Calculated properties

Rb2Ge2O5 (space group R-3c) was studied in r2SCAN+rVV10, where its volume of the conventional unit cell (hexagonal axes, Z = 6) equals 1031 Å³. La2CoPdC (space group P4/mmm, no. 123) was studied in PET-OMat-S (machine-learned potential), where its unit cell volume (5 atoms) equals 102.3 Å³. Within r2SCAN, Cs2SrF4 (space group I4/mmm, no. 139) is found to have a unit cell volume (14 atoms) of 334.9 Å³. Na3TaNb2O9 (space group Amm2, no. 38) was studied in LDA, where its volume of the conventional unit cell equals 361.7 Å³, its number of formula units Z equals 2 and its volume per atom equals 12.06 Å³. Within HSE06, Au2CdHfSe2Te2 (space group Fmm2, no. 42) is found to have a unit cell volume (Z = 4) of 962.2 Å³. Within r2SCAN, Sc3WN5 (space group I-4m2, no. 119) is found to have a unit cell volume of 225.5 Å³ and a number of formula units Z of 2. Within r2SCAN, GaSnSbO6 (space group P312, no. 149) is found to have a cell volume of 99.18 Å³ and a number of atoms in the cell of 9. Within r2SCAN, TbAg8Al4 (space group I4/mmm) is found to have a conventional cell volume of 474.2 Å³ and a number of formula units Z of 2.